{"compound": "tetragonal Al4NiCoIr2", "space_group": "P4/mmm", "method": "OFR2", "unit cell volume (8 atoms) [Å³]": 99.52}
{"compound": "hexagonal Cu2Nb", "space_group": "P6/mmm", "method": "DFT (LDA)", "unit cell volume (Z = 1) [Å³]": 38.65}
{"compound": "tetragonal ordered Ca0.8Ba0.2Te", "space_group": "I4/mmm", "method": "DFT-r2SCAN", "volume of the conventional unit cell [Å³]": 702.2, "number of atoms in the cell": 20}
{"compound": "tetragonal Al5Ir", "space_group": "I4/mcm", "method": "TM", "unit cell volume (24 atoms) [Å³]": 390.3}